- triclinic gold indium oxide (AuIn₃O₆) (P1̄): HSE06 computed band-gap energy 2.6 eV
- trigonal Ti-Mo-Fe compound TiMo₃Fe₈ (P3m1): r²SCAN heat of formation 0.1 eV/atom
- monoclinic barium titanium fluoride (BaTi₂F₁₀) (C2/c): HSE06 computed band-gap energy 6.2 eV
- TaWN2 (P-3m1): PBEsol density of states N(E) averaged over approximately E_F ± 0.4 eV 0.358 states/eV per atom